* a-SiO2/a-HfO2 interface with Lu–Mg oxide interlayer (cation ratio 50:50): r²SCAN (remark: a learned potential made the glass) threshold shift -0.289 V, added thickness 1.99 Å, energy per cation from its crystalline oxide 0.167 eV
* a-SiO2/largely crystalline HfO2 with a layer of (Pm,Lu)Ox, Pm:Lu = 75:25: r²SCAN (remark: a learned potential made the glass) threshold shift -0.465 V, added thickness 2.615 Å, energy per cation from its crystalline oxide -0.171 eV